First-principles data

[r2SCAN+rVV10] Sn4Te3Se (space group Cmmm, No. 65): reflection dip wavelength λ_dip = 500 nm, reflectance R(λ_dip) = 69 %
[DFT-r2SCAN] Mg3Ru3Ga2B (space group P-62m, No. 189): reflection dip wavelength λ_dip = 440 nm, reflectance R(λ_dip) = 43 %
[DFT-r2SCAN] TiRhAuZn (space group P4mm, No. 99): reflection dip wavelength λ_dip = 510 nm, reflectance R(λ_dip) = 48 %
[DFT-r2SCAN] Ti3Cu (space group P4/mmm, No. 123): reflection dip wavelength λ_dip = 520 nm, reflectance R(λ_dip) = 50 %
[DFT-r2SCAN] V5Zn (space group Cmmm, No. 65): reflection dip wavelength λ_dip = 430 nm, reflectance R(λ_dip) = 49 %
[DFT-r2SCAN] ZrNbGe (space group Pnma, No. 62): reflection dip wavelength λ_dip = 400 nm, reflectance R(λ_dip) = 45 %
[DFT-r2SCAN] La3Ga3Si2 (space group Cmcm, No. 63): reflection dip wavelength λ_dip = 530 nm, reflectance R(λ_dip) = 44 %
[DFT-r2SCAN] CrMnCuAu (space group I-4m2): reflection dip wavelength λ_dip = 550 nm, reflectance R(λ_dip) = 50 %
[r2SCAN+U+rVV10] K2NiBr6 (space group Fm-3m, No. 225): reflection dip wavelength λ_dip = 700 nm, reflectance R(λ_dip) = 2 %
[DFT-r2SCAN] TaNb2 (space group Cmmm, No. 65): reflection dip wavelength λ_dip = 580 nm, reflectance R(λ_dip) = 47 %
[r2SCAN+rVV10] In6GaBi4 (space group P-6m2, No. 187): reflection dip wavelength λ_dip = 580 nm, reflectance R(λ_dip) = 72 %
[r2SCAN+rVV10] CaPdBi (space group F-43m, No. 216): reflection dip wavelength λ_dip = 660 nm, reflectance R(λ_dip) = 10 %